* cubic Gd3GaN (space group Pm-3m): r2SCAN convex hull distance ΔE_hull 0.0 meV per atom, E_coh per atom 4.95 eV atom⁻¹, DOS at the Fermi level 0.31 per eV per atom, bare Sommerfeld coefficient 3.65 mJ/(mol K²), density ρ 8.33 g/cm3
* cubic Mn3Pt (space group Pm-3m): PBEsol+DMFT Sommerfeld constant 58.12 mJ/(mol K²)
* tetragonal CrPd6Bi (space group P4/mmm): r2SCAN convex hull distance ΔE_hull 13 meV per atom, E_coh per atom 3.98 eV atom⁻¹, DOS at the Fermi level 0.77 per eV per atom, bare Sommerfeld coefficient 14.56 mJ/(mol K²), density ρ 11.69 g/cm3, formation energy per atom including spin-orbit coupling -0.159 eV atom⁻¹
* TiTa2Pt (space group P42/mmc): r2SCAN convex hull distance ΔE_hull 8 meV per atom, E_coh per atom 7.14 eV atom⁻¹, DOS at the Fermi level 0.43 per eV per atom, bare Sommerfeld coefficient 4.08 mJ/(mol K²), density ρ 14.97 g/cm3, formation energy per atom including spin-orbit coupling -0.587 eV atom⁻¹
* Ti4NbRu3 (space group Pmmm): r2SCAN convex hull distance ΔE_hull 62 meV per atom, E_coh per atom 6.08 eV atom⁻¹, DOS at the Fermi level 0.72 per eV per atom, bare Sommerfeld coefficient 13.60 mJ/(mol K²), density ρ 8.10 g/cm3
* monoclinic Mg2NbO3 (space group C2/m): PBEsol+DMFT Sommerfeld constant 15.780 mJ/(mol K²)
* La2NiRh4P3 (space group P-4m2): r2SCAN convex hull distance ΔE_hull 66 meV per atom, E_coh per atom 5.51 eV atom⁻¹, DOS at the Fermi level 0.64 per eV per atom, bare Sommerfeld coefficient 15.1 mJ/(mol K²), density ρ 8.30 g/cm3
* 1T-RhTe2 (space group P-3m1): r2SCAN+rVV10, harmonic, at constant volume r²SCAN-calculated harmonic lattice heat capacity Cv at 298 K 72.3 J/(mol K)
* trigonal Fe2Rh3Cu (space group P-3m1): r2SCAN convex hull distance ΔE_hull 17 meV per atom, E_coh per atom 5.09 eV atom⁻¹, DOS at the Fermi level 0.63 per eV per atom, bare Sommerfeld coefficient 9.00 mJ/(mol K²), density ρ 10.18 g/cm3
* perovskite LaZrO2N: r2SCAN vibrational entropy S_vib at T = 50 K 9.5 J/(mol K), vibrational entropy S_vib at T = 100 K 32.0 J/(mol K), vibrational entropy S_vib at T = 200 K 78.0 J/(mol K), vibrational entropy S_vib at T = 298 K 115.5 J/(mol K), vibrational entropy S_vib at T = 600 K 193.0 J/(mol K), vibrational entropy S_vib at T = 1000 K 254.5 J/(mol K)
* YCrWO6 (space group Pna21): r2SCAN+U molar heat capacity at constant volume at 50 K 17.1 J/(mol K), molar heat capacity at constant volume at 100 K 57.6 J/(mol K), molar heat capacity at constant volume at 200 K 126.9 J/(mol K), molar heat capacity at constant volume at 298 K 164.7 J/(mol K), molar heat capacity at constant volume at 600 K 205.2 J/(mol K), molar heat capacity at constant volume at 1000 K 216.9 J/(mol K)
* monoclinic Ti5MoN6 (space group C2/m): r2SCAN convex hull distance ΔE_hull 34 meV per atom, E_coh per atom 6.49 eV atom⁻¹, DOS at the Fermi level 0.44 per eV per atom, bare Sommerfeld coefficient 12.6 mJ/(mol K²), density ρ 6.07 g/cm3
* Pt2Cu3Ni3 (space group Fmmm): PBEsol+DMFT Sommerfeld constant 44.040 mJ/(mol K²)
* Ni3(AsO4)2 (space group Cmce): r2SCAN+U, quasi-harmonic to first order, at constant pressure, with the electrons' part, if any r2SCAN+U isobaric heat capacity at room temperature 239 J/(mol K) [measured: Ni3(AsO4)2 (phase not stated): heat capacity = 265.4 J/(mol K) (298.15 K)]
* monoclinic Ta2O5 (space group C2/m): r2SCAN vibrational entropy S_vib at T = 50 K 9.8 J/(mol K), vibrational entropy S_vib at T = 100 K 36.4 J/(mol K), vibrational entropy S_vib at T = 200 K 93.8 J/(mol K), vibrational entropy S_vib at T = 298 K 142.1 J/(mol K), vibrational entropy S_vib at T = 600 K 245.0 J/(mol K), vibrational entropy S_vib at T = 1000 K 329.7 J/(mol K) [measured: Ta2O5 (phase not stated): standard entropy = 34.2 cal/(mol K) (298 K)]
* orthorhombic ZrPdP (space group Pnma): r2SCAN convex hull distance ΔE_hull 27 meV per atom, E_coh per atom 5.55 eV atom⁻¹, DOS at the Fermi level 0.45 per eV per atom, bare Sommerfeld coefficient 3.18 mJ/(mol K²), density ρ 7.95 g/cm3
* monoclinic SnNbF6 (space group C2/m): PET-OMat, harmonic, on a structure that the potential relaxed and DFT didn't edge ratio ν_high/ν_low of the lowest-lying vibrational band gap predicted by an ML potential (1 for a gapless spectrum) 1, zero-point energy from a machine-learned potential 44.0 meV per atom, vibrational contribution to the entropy at T = 298 K (ML potential) 219.2 J/(mol K)
* hexagonal LiCuGe (space group P-6m2): r2SCAN, harmonic upper-to-lower edge frequency ratio of the lowest phonon band gap (r2SCAN, 1 if no gap) 1.16, zero-point energy (r2SCAN) 36.7 meV per atom, r2SCAN vibrational entropy at 298 K 95.7 J/(mol K)
* hexagonal Zr3Ti3Sn2Pb (space group P-62m): PBEsol+DMFT Sommerfeld constant 18.225 mJ/(mol K²)
* TiTa2Nb3N6 (space group P3m1): PBEsol+DMFT Sommerfeld constant 7.69 mJ/(mol K²)
* Ni2CuIn (space group P4/mmm): r2SCAN min. optical phonon freq. at Γ (imag. as negative) 129.0 1/cm, average linear thermal expansion coefficient at room temperature 13.37 ppm/K, Grüneisen parameter at room temperature 2.121, Cp (300 K) 97.80 J/(mol K), S_298.15 133.28 J/(mol K)
* monoclinic RhTeCl (space group C2/m): r2SCAN+rVV10 vibrational entropy S_vib at T = 50 K 10.8 J/(mol K), vibrational entropy S_vib at T = 100 K 33.6 J/(mol K), vibrational entropy S_vib at T = 200 K 73.5 J/(mol K), vibrational entropy S_vib at T = 298 K 100.8 J/(mol K), vibrational entropy S_vib at T = 600 K 151.5 J/(mol K), vibrational entropy S_vib at T = 1000 K 189.3 J/(mol K)
* CuPtS2 (space group Pmna): r2SCAN convex hull distance ΔE_hull 34 meV per atom, E_coh per atom 4.26 eV atom⁻¹, DOS at the Fermi level 0.30 per eV per atom, bare Sommerfeld coefficient 2.80 mJ/(mol K²), density ρ 7.33 g/cm3, formation energy per atom including spin-orbit coupling -0.370 eV atom⁻¹
* A15 Mo3Ir: PBEsol+DMFT Sommerfeld constant 12.804 mJ/(mol K²)